At the r²SCAN level, LiB₆C (Amm2, no. 38) shows an electron Frohlich coupling of 0.203, an electron polaron binding of 11 meV, an electron polaron mass of 0.32 m_e and a mean longitudinal polar phonon of 52 meV.